Simulation summary

Ba2TiSnO6 in Pmm2 | MACE-MPA-0 (machine-learned potential) | unit cell volume (10 atoms): 140.0 Å³
LuScP2 in P4/mmm | r²SCAN | unit cell volume (Z = 1): 79.76 Å³ | volume per atom: 19.94 Å³
C2N2Se2 in P2_12_12 | r2SCAN+D4 | unit cell volume: 241.7 Å³ | number of atoms in the cell: 12
LaNiH7 in P6_3/mmc | r²SCAN | unit cell volume (Z = 2): 130.1 Å³ | volume per atom: 7.230 Å³
Rb2InGaSe4 in I-42m | LDA | unit cell volume (16 atoms): 437.7 Å³
delta′-dititanium nitride | PBEsol | unit cell volume (Z = 4): 147.9 Å³
NaKHgTe in F-43m | PBEsol | unit cell volume (Z = 4): 486.6 Å³ | volume per atom: 30.41 Å³
Pb3In5 in C222 | LDA | unit cell volume (16 atoms): 423.4 Å³
CuHfVO5 in P-1 | r²SCAN | unit cell volume: 661.1 Å³ | number of atoms in the cell: 64
DyMn2CoSi2 in Cmmm | PBE | unit cell volume (Z = 2): 174.6 Å³
YScAu2Ge2 in P3m1 | BEEF-vdW | unit cell volume: 122.2 Å³ | number of atoms in the cell: 6
Mg2MoSe3 in P-1 | r2SCAN+rVV10 | unit cell volume (36 atoms): 742.0 Å³ | volume per atom: 20.61 Å³
LiCaGe3 in P-3m1 | PBEsol | unit cell volume: 208.2 Å³ | number of formula units Z: 2
Li2UN2 in I4_1/amd | PBE | unit cell volume (Z = 4): 230.2 Å³
rock-salt germanium monosulfide | PBE | unit cell volume (8 atoms): 160.2 Å³
Cs5AuO2Se in P4/mmm | PBEsol | unit cell volume: 326.6 Å³ | number of atoms in the cell: 9 | volume per atom: 36.29 Å³